First-principles data

Task: estimate the PBEsol result for CoNi₂RhAl₄ (Pmmm, No. 47).
Answer: volume of the unit cell (Z = 1) 96.09 Å³

Task: estimate the r2SCAN result for TiCo₂Cu (Fm3̄m, No. 225).
Answer: volume of the unit cell (16 atoms) 194.1 Å³

Task: estimate the r2SCAN result for TaIr (I4₁/amd, No. 141).
Answer: volume of the unit cell (8 atoms) 127.4 Å³

Q: What does r2SCAN give for tin nitride (Sn₃N₄) (R3̄m, No. 166)?
A: The unit cell volume (hexagonal axes) is 276.1 Å³, the number of formula units Z is 3 and the volume per atom is 13.15 Å³.

Task: estimate the PBEsol result for Mn₂CoNi (Cmmm, No. 65).
Answer: cell volume (Z = 2) 82.09 Å³

Q: What does r2SCAN give for W₄CrSi₃ (I4/mcm, No. 140)?
A: The cell volume is 442.9 Å³ and the number of formula units Z is 4.

Q: What does revPBE give for AgCu2Ti (F-43m)?
A: The cell volume V (16 atoms) is 239.7 Å³ and the volume per atom is 14.98 Å³.

Task: estimate the r2SCAN+SOC result for TiWC (P3m1).
Answer: conventional cell volume (3 atoms) 37.47 Å³

Task: estimate the SevenNet-0 (machine-learned potential) result for CaZrO₂F₂ (R3m, No. 160).
Answer: unit-cell volume (hexagonal axes, 18 atoms) 230.4 Å³

Task: estimate the r2SCANh result for LiMo₂O₅(AsO₄) (Pmmn, No. 59).
Answer: volume of the unit cell 365.3 Å³, number of formula units Z 2 and volume per atom 14.05 Å³

Q: What does r2SCAN give for Ba₂NiPdO₅ (P1̄, No. 2)?
A: The unit cell volume (Z = 2) is 288.7 Å³.

Q: What does r2SCAN give for La5RhAu2 (Pbam)?
A: The cell volume V (Z = 2) is 478.4 Å³.

Task: estimate the MACE-MPA-0 (machine-learned potential) result for Ge₁₅Si (Pm, No. 6).
Answer: unit cell volume 372.3 Å³, number of atoms in the cell 16 and volume per atom 23.27 Å³

Q: What does r2SCAN give for Zn₃WO₆ (C2/c, No. 15)?
A: The conventional cell volume is 1354 Å³ and the number of formula units Z is 12.

Task: estimate the PBEsol result for RuIrP (F-43m).
Answer: unit cell volume 167.3 Å³ and number of formula units Z 4

Q: What does r2SCAN give for NaNiTl2F6 (I4/mmm)?
A: The volume of the conventional unit cell (Z = 2) is 290.5 Å³.